{"compound": "orthorhombic Cd6TeSe5", "space_group": "Pmm2, orthorhombic", "method": "r2SCAN+rVV10", "energy to release solid Se [eV per Se atom]": 1.44}